Calculated properties

compound & space group & theory & electronic density of states at the Fermi level N(E_F) [per eV per atom] \\
\hline
La6SnAs4 & Cmcm, #63 & r²SCAN+rVV10 & 0.33 \\
ScVP & Pnma, #62 & r2SCAN & 0.51 \\